First-principles data

We ran r2SCAN+rVV10 on monoclinic Ru2Re(NH3)10Cl10 (C2/m) and found that its electrons per atom (filled shells, H 1s) is 0.5, its band centre from the valence band top (filled shells, H 1s) is -7.88 eV, its electrons per atom (filled shells, Cl 3p) is 5.5 and its band centre from the valence band top (filled shells, Cl 3p) is -3.05 eV.
When tetragonal SrCa2Al intermetallic (P4/mmm) is calculated with DFT-LDA, the elastic Debye temperature is 246.6 K.